According to r2SCAN+rVV10, RaHgPo2 in I4/mcm has a shear modulus of 18.3 GPa and a Young's modulus of 46.2 GPa.

According to DFT-PBE, HfCu in #129 (non-spin-polarized) has a shear modulus of 55 GPa and a Young's modulus of 144 GPa.

At the DFT-r2SCAN level, LaRhIrSnGe in P4/nmm shows a shear modulus of 47 GPa and a Young's modulus of 127 GPa.

According to DFT-r2SCAN, TiMo3Sn in #160 (non-spin-polarized) has a shear modulus of 90 GPa and a Young's modulus of 236 GPa.